Calculated properties

PBEsol+D3(BJ) run on tetragonal CuLiCl2 [P4/mmm, #123] finished: unit-cell volume = 61.19 Å³, number of formula units Z = 1
r2SCAN+rVV10 run on monoclinic Nb8PtS20 [C2/m, #12] finished: unit-cell volume (58 atoms) = 1151 Å³